Simulation summary

When Sb impurity on the Ge site at the Al(001)/Ge(001) interface (1.55×10¹⁴ atoms/cm²) is calculated with DFT-HSE06 (remark: an idealized interface; the same calculation in r2SCAN failed its lab check), the energy of the substitutional solute deep inside the Ge region, relative to the primary interface site is 0.94 eV, the energy change on moving the impurity from the main interface site to a substitutional site in the third atomic layer of Ge is 0.29 eV, the site energy when replacing a host atom in the second germanium atomic layer, with the main interface site taken as zero is 0.13 eV and the energy with respect to the main interfacial site when replacing Ge in the first atomic layer of germanium is 0.00 eV. We ran r2SCAN + SOC on holes in SbS (P-3m1) (remark: The undoped crystal's own electrons and holes change the coefficient by 10 μV/K or more up to 10²⁰ per cm³ at 300 K, up to 10²⁰ at 600 K and up to 10²⁰ at 900 K, and the second set's often at heavier doping and lower temperature too. Those values, of which some even have their sign reversed, hang on the gap, and on giving electrons and holes the same relaxation time. r2SCAN usually makes a gap too narrow. HSE06 gives these bands a gap of 0.05 eV) and found that its Seebeck coefficient S at T = 900 K and doping concentration 1e+18 cm⁻³ is -23 μV/K, its Seebeck coefficient S at T = 900 K and doping concentration 1e+19 cm⁻³ is -21 μV/K, its Seebeck coefficient S at T = 900 K and doping concentration 1e+20 cm⁻³ is 4 μV/K and its Seebeck coefficient S at T = 900 K and doping concentration 1e+21 cm⁻³ is 56 μV/K.